Calculated properties

crystal	symmetry	theory	result
Sn2Zr	Fddd	DFT (r2SCAN)	isochoric heat capacity (50 K) 28.8 J/(mol K); isochoric heat capacity (100 K) 55.8 J/(mol K); isochoric heat capacity (200 K) 69.3 J/(mol K); isochoric heat capacity (298 K) 72.3 J/(mol K); isochoric heat capacity (600 K) 74.1 J/(mol K); isochoric heat capacity (1000 K) 74.7 J/(mol K)
SmS2	C2/m	r2SCAN, harmonic, at constant volume	harmonic heat capacity at 298 K by r2SCAN 68.4 J/(mol K)
MnRh2Se4	Fd-3m	DFT (r2SCAN)	vibrational entropy (50 K) 18.2 J/(mol K); vibrational entropy (100 K) 67.2 J/(mol K); vibrational entropy (200 K) 157.5 J/(mol K); vibrational entropy (298 K) 220.5 J/(mol K); vibrational entropy (600 K) 338.8 J/(mol K); vibrational entropy (1000 K) 427.0 J/(mol K)
ZnRh2Ta	I4/mmm	PBEsol+DMFT	electronic heat capacity coefficient γ 2.860 mJ/(mol K²)
Au7Ru	I4/mmm	PBEsol+DMFT	electronic heat capacity coefficient γ 21.800 mJ/(mol K²)
MgS2	Pa-3	DFT (r2SCAN)	isochoric heat capacity (50 K) 9.3 J/(mol K); isochoric heat capacity (100 K) 32.4 J/(mol K); isochoric heat capacity (200 K) 56.7 J/(mol K); isochoric heat capacity (298 K) 65.4 J/(mol K); isochoric heat capacity (600 K) 72.3 J/(mol K); isochoric heat capacity (1000 K) 73.8 J/(mol K)
Sc5Ga2Ge	I4/mcm	DFT (r2SCAN)	energy above hull 40 meV/atom; cohesive energy 4.38 eV/atom; states at Fermi level 0.72 per eV per atom; unenhanced Sommerfeld coefficient 13.60 mJ/(mol K²); density 4.44 g/cm³
tolovkite (IrSbS)	P213	PET-OMAD-S (machine-learned potential)	lowest optical phonon at the zone centre (negative if imaginary) 97.22 cm⁻¹; mean linear thermal expansion coefficient at 300 K 6.505 10⁻⁶/K; mean Grüneisen parameter at 300 K 1.411; heat capacity at constant pressure at 300 K 68.49 J/(mol K); entropy at 298.15 K 85.71 J/(mol K)